Simulation summary

## monoclinic chromium(II) iodide (CrI2) in P21, no. 4, -3% uniaxial strain along [100]
PBE+D3(BJ) results
longest Cr–X distance (X = first-shell neighbor): 2.723 Å
average transverse strain: 0.845 %